* ordered ZnSe0.25S0.75 (space group R3m): r2SCAN electronic permittivity by r2SCAN 5.67
* NiO6SrTe (space group P312): r2SCAN electronic permittivity by r2SCAN 4.74
* Na2Te4O9 (space group P-1): r2SCAN electronic permittivity by r2SCAN 3.86
* C3Ca2MgO9 (space group P2_12_12_1): r2SCAN electronic permittivity by r2SCAN 2.53
* CaPbO3 (space group Pnma): r2SCAN electronic permittivity by r2SCAN 5.42
* CdAlSbS (space group R3m): r2SCAN electronic permittivity by r2SCAN 7.65
* AsRhS (space group P2_13): r2SCAN electronic permittivity by r2SCAN 16.81